Simulation summary

## monoclinic GdHO5S in P2_1/c, no. 14, absolute temperature 300 K
r²SCAN results
thermal-conductivity-weighted median phonon group velocity: 2.8 km/s
median heat-carrier lifetime: 4.9 ps

## orthorhombic Al2As4Ca3 in Pnnm, no. 58, absolute temperature 600 K
r²SCAN results
median group speed of heat-carrying modes in the direction of best heat conduction: 2.1 km/s
median lifetime of the phonons responsible for heat conduction along the easiest heat-flow direction: 4.1 ps

## monoclinic HgMoO4 in C2/c, no. 15, absolute temperature 300 K
r²SCAN results
median group speed of heat-carrying modes in the direction of best heat conduction: 1.7 km/s
median lifetime of the phonons responsible for heat conduction along the easiest heat-flow direction: 10 ps

## orthorhombic CClLa2N3 in Cmmm, no. 65, absolute temperature 600 K
r²SCAN results
median group velocity vg of the heat carriers in the most thermally resistive direction: 1.7 km/s
median lifetime of heat-carrying phonons along the direction of lowest thermal conductivity: 4.3 ps

## monoclinic Bi3BrSe4 in C2/m, no. 12, absolute temperature 600 K
r²SCAN+rVV10 results
median group speed of heat-carrying modes in the direction of best heat conduction: 0.95 km/s
median lifetime of the phonons responsible for heat conduction along the easiest heat-flow direction: 3.4 ps

## SrAl2Se2S2 in Cccm, at 300 K
r²SCAN+rVV10 results
median group speed of heat-carrying modes in the direction of best heat conduction: 1.8 km/s
median lifetime of the phonons responsible for heat conduction along the easiest heat-flow direction: 8.4 ps

## CrW3S8 in P-6m2, at 300 K
r²SCAN+rVV10 results
median group speed of heat-carrying modes in the direction of best heat conduction: 2.7 km/s
median lifetime of the phonons responsible for heat conduction along the easiest heat-flow direction: 61 ps

## Ti2S in Pnnm, at 600 K
r²SCAN results
median group speed of heat-carrying modes in the direction of best heat conduction: 2.7 km/s
median lifetime of the phonons responsible for heat conduction along the easiest heat-flow direction: 4.1 ps